DFT results

DFT (PBEsol) run on indium (In) in R-3m finished: unit-cell volume (hexagonal axes, 3 atoms) = 75.86 Å³
MACE-MPA-0 (machine-learned potential) run on PbHgSn2Se4 in Pmmm finished: unit-cell volume = 218.4 Å³, number of atoms in the cell = 8
DFT (PBEsol) run on B33 HfPt in Cmcm finished: unit-cell volume = 146.1 Å³, number of formula units Z = 4, volume per atom = 18.26 Å³
HSE06+D3 run on thallium(III) oxide (Tl2O3) in Ia-3 finished: unit-cell volume = 1146 Å³, number of atoms in the cell = 80, volume per atom = 14.32 Å³
DFT (r2SCAN) run on GaN3Sc2 in P-3m1 finished: unit-cell volume = 64.20 Å³, number of formula units Z = 1
DFT (PBEsol) run on HgPb2SnTe4 in R-3m finished: unit-cell volume (hexagonal axes, Z = 3) = 749.0 Å³, volume per atom = 31.21 Å³
DFT (r2SCAN) run on InLa5Rh2 in I4/mcm finished: unit-cell volume = 940.5 Å³, number of atoms in the cell = 32, volume per atom = 29.39 Å³
r²SCAN+D3(BJ)-ATM run on Ba2Cu3O6Sr in C2/m finished: unit-cell volume (Z = 2) = 343.7 Å³